Calculated properties

Mg2CoO4 (P4122), bands: r2scan, kelvin: 600; r2SCAN+DMFT on the frontier bands at 600 K; instantaneous local magnetic moment along one axis from DMFT on the frontier bands 1.02 μB